compound, space group, method, unit cell volume (Z = 4) [Å³]
rock-salt TaC, Fm-3m, PBEsol, 87.51